Computed values

r²SCAN gives europium bismuth nitride (Eu3BiN) (Pm-3m) a ρ_calc of 8.71 g/cm³, an energy above the convex hull of competing phases of 21 meV/atom, a cohesive energy of 3.88 eV per atom and a DOS at the Fermi level of 0.57 per eV per atom.